First-principles data

Calculations on tetragonal Zr₂Ta₂Cu (I4/mmm) with PBEsol yield a lowest ω_opt(Γ) (< 0 if imaginary) of 91.04 cm⁻¹, a basal-plane resistivity due to electron-phonon scattering at 300 K of 32.09 μΩ cm, a phonon-limited resistivity along the c axis at 300 K of 62.80 μΩ cm, an electron-phonon coupling strength λ of 0.768 and an electron MFP at 300 K of 2.688 nm.

Calculations on trigonal SnPtS₂Te₂ (P3m1) with r2SCAN+rVV10 (remark: doubtful: it relaxed to a cell whose proportions differ from the given one's by over 8%) yield a lowest ω_opt(Γ) (< 0 if imaginary) of 24.79 cm⁻¹.

With r2SCAN, we obtain for delta′-Ti2N (I41/amd) (+2% biaxial strain in the (001) plane) a lowest ω_opt(Γ) (< 0 if imaginary) of 215.4 cm⁻¹.

With HSE06, we obtain for monoclinic Pb₄Se₂STe (Cm) (uniaxially strained by +2% along [001]) a lowest ω_opt(Γ) (< 0 if imaginary) of 24.25 cm⁻¹.

Calculations on tetragonal silver cadmium iodide (I-42m) ((100) plane strained biaxially by +2.4%) with GFN1-xTB (tight binding) yield a lowest ω_opt(Γ) (< 0 if imaginary) of 35.63 cm⁻¹.

With SevenNet-l3i5 (machine-learned potential), we obtain for trigonal In₂GaAl₃P₆ (P31m) a lowest ω_opt(Γ) (< 0 if imaginary) of 88.40 cm⁻¹.

Calculations on monoclinic Ga₄Al₄P₃As₅ (Cm) with PBEsol yield a lowest ω_opt(Γ) (< 0 if imaginary) of 58.83 cm⁻¹.

With PBEsol, we obtain for monoclinic Ta₃RuCN₃ (Pm) a lowest ω_opt(Γ) (< 0 if imaginary) of 135.9 cm⁻¹.